Calculated properties

Formula  Symmetry  System  Theory  Result
CaYGeH  P-6m2  -  PBEsol  density of states within about 0.2 eV of the Fermi energy 0.124 states/eV per atom
LaAl2Ge2  P-3m1  -  rSCAN  density of states within about 0.2 eV of the Fermi energy 0.349 states/eV per atom
Ti2InN MAX phase  -  -  LDA  density of states within about 0.2 eV of the Fermi energy 0.570 states/eV per atom
1T-PdTe2  -  at a pressure of 2 GPa  revPBE  density of states within about 0.2 eV of the Fermi energy 0.507 states/eV per atom; average Fermi velocity 6.499 10⁵ m/s